Computed values

[r2SCAN with HSE06 band edges] BeCdGe₂P₄ [I-4, tetragonal], P monovacancy (remark: further charges may be stable): number of unpaired spins in charge state 0 = 1, number of unpaired spins in charge state -1 = 0.00
[r2SCAN with HSE06 band edges] BaPd(SO4)2 [C2/m], N on O's site, site 8j at 0.0 0.26 0.31: number of unpaired spins in charge state 0 = 1, number of unpaired spins in charge state -1 = 0.00
[r2SCAN+rVV10 with HSE06 band edges] AgInP₂Se₆ [P-31c, trigonal], substitutional As impurity at the Se site: number of unpaired spins in charge state 0 = 1, number of unpaired spins in charge state -1 = 0.00
[r2SCAN with HSE06 band edges] InNbO₄ [P2/c, monoclinic], In monovacancy (remark: further charges may be stable): number of unpaired spins in charge state +2 = 1, number of unpaired spins in charge state +1 = 2, number of unpaired spins in charge state -3 = 0.00
[r2SCAN+rVV10 with HSE06 band edges] Cd₃BeTe₄ [P-43m, cubic], Cd-on-Te antisite: number of unpaired spins in charge state +2 = 0.00, number of unpaired spins in charge state +1 = 1, number of unpaired spins in charge state 0 = 0.00, number of unpaired spins in charge state -1 = 1, number of unpaired spins in charge state -2 = 0.00
[r2SCAN+rVV10 with HSE06 band edges] Tl₃VSe₄ [I-43m, cubic], substitutional Fe impurity at the vanadium site (remark: further charges may be stable): number of unpaired spins in charge state +3 = 0.00, number of unpaired spins in charge state +1 = 2, number of unpaired spins in charge state 0 = 3, number of unpaired spins in charge state -1 = 4, number of unpaired spins in charge state -2 = 5
[r2SCAN with HSE06 band edges] Aurivillius-phase SrBi₂Ta₂O₉ [Cmc2₁, orthorhombic], Bi monovacancy (remark: further charges may be stable): number of unpaired spins in charge state +2 = 1, number of unpaired spins in charge state +1 = 2, number of unpaired spins in charge state -3 = 0.00
[r2SCAN with HSE06 band edges] ZnBe2S3 [Fdd2], Zn on S's site, site 16b at 0.02 0.08 0.62: number of unpaired spins in charge state +2 = 0.00, number of unpaired spins in charge state +1 = 1, number of unpaired spins in charge state 0 = 0.00, number of unpaired spins in charge state -1 = 1
[r2SCAN with HSE06 band edges] Ca4AsPO [I4mm], Co on Ca's site, site 4b at 0 0.5 0.17 (remark: further charges may be stable): number of unpaired spins in charge state 0 = 3, number of unpaired spins in charge state -1 = 2
[r2SCAN with HSE06 band edges] Ca₂Ge [Fm-3m, cubic], substitutional Na impurity at the Ca site (remark: further charges may be stable): number of unpaired spins in charge state 0 = 1, number of unpaired spins in charge state -1 = 0.00
[r2SCAN with HSE06 band edges] Hf3O3N2 [Cm], Nb on Hf's site, site 2a at 0.73 0 0.88 (remark: further charges may be stable): number of unpaired spins in charge state +1 = 0.00, number of unpaired spins in charge state 0 = 1, number of unpaired spins in charge state -1 = 2, number of unpaired spins in charge state -3 = 0.00
[r2SCAN with HSE06 band edges] Ag₂Ti₄O₉ [C2/m, monoclinic], O monovacancy, 4i Wyckoff site with reduced coordinates (0.48, 0, 0.14): number of unpaired spins in charge state +2 = 0.00, number of unpaired spins in charge state 0 = 0.00, number of unpaired spins in charge state -1 = 1
[r2SCAN+rVV10 with HSE06 band edges] ordered Mg₀.₅Hg₀.₅Te [I-42d, tetragonal], Hg monovacancy (remark: further charges may be stable): number of unpaired spins in charge state +2 = 0.00, number of unpaired spins in charge state 0 = 0.00, number of unpaired spins in charge state -1 = 1, number of unpaired spins in charge state -2 = 0.00
[r2SCAN with HSE06 band edges] Ba₂SrO₃ [Immm, orthorhombic], substitutional N impurity at the O site, 2d site at (0.5, 0, 0.5): number of unpaired spins in charge state +1 = 0.00, number of unpaired spins in charge state 0 = 1, number of unpaired spins in charge state -1 = 0.00
[r2SCAN with HSE06 band edges] Mg₂NF [I4₁/amd, tetragonal], F self-interstitial: number of unpaired spins in charge state +2 = 1, number of unpaired spins in charge state +1 = 0.00, number of unpaired spins in charge state 0 = 1, number of unpaired spins in charge state -1 = 0.00
[r2SCAN with HSE06 band edges] La₂Ti₂SiO₉ [C2/m, monoclinic], Si monovacancy: number of unpaired spins in charge state +3 = 1, number of unpaired spins in charge state +2 = 0.00, number of unpaired spins in charge state +1 = 1, number of unpaired spins in charge state 0 = 2, number of unpaired spins in charge state -1 = 1
[r2SCAN with HSE06 band edges] tetragonal BaTiO3 [P4mm], interstitial Ti (remark: further charges may be stable; By its imaginary polar vibration the perfect crystal would distort at 0 K, and these numbers are for the undistorted form): number of unpaired spins in charge state +4 = 0.00, number of unpaired spins in charge state +3 = 1
[r2SCAN with HSE06 band edges] Sr₄O(SeO₃)Se₂ [Pm, monoclinic], substitutional Cl impurity at the O site, 1b position, fractional coordinates 0.67, 0.5, 0.33: number of unpaired spins in charge state +1 = 0.00, number of unpaired spins in charge state 0 = 1, number of unpaired spins in charge state -1 = 0.00
[r2SCAN with HSE06 band edges] Cu2MgSiSe4 [Pmn21], N on Se's site, site 2a at 0 0.7 0.34 (remark: further charges may be stable): number of unpaired spins in charge state 0 = 1, number of unpaired spins in charge state -1 = 0.00
[r2SCAN with HSE06 band edges] ordered MgGe₀.₅Si₀.₅N₂ [Pmn2₁, orthorhombic], substitutional P impurity at the Si site: number of unpaired spins in charge state +1 = 0.00, number of unpaired spins in charge state 0 = 1, number of unpaired spins in charge state -1 = 0.00
[r2SCAN with HSE06 band edges] Al₂Mo₃O₁₂ [Pbcn, orthorhombic], substitutional Mn impurity at the Mo site, on the 8d position, fractional coordinates 0.15, 0.1, 0.38: number of unpaired spins in charge state +1 = 0.00, number of unpaired spins in charge state 0 = 1, number of unpaired spins in charge state -1 = 2
[r2SCAN with HSE06 band edges] CsNaTiO₃ [Cmcm, orthorhombic], substitutional F impurity at the O site, 8e Wyckoff site, (x, y, z) = (0.29, 0, 0): number of unpaired spins in charge state +1 = 0.00, number of unpaired spins in charge state 0 = 1
[r2SCAN+rVV10 with HSE06 band edges] ThNBr [P4/nmm, tetragonal], Br-on-N antisite (remark: further charges may be stable): number of unpaired spins in charge state +2 = 0.00, number of unpaired spins in charge state +1 = 1
[r2SCAN+rVV10 with HSE06 band edges] ordered Ca₃SbAs₀.₅P₀.₅ [P2₁/c, monoclinic], Sb-on-As antisite: number of unpaired spins in charge state +1 = 1, number of unpaired spins in charge state 0 = 0.00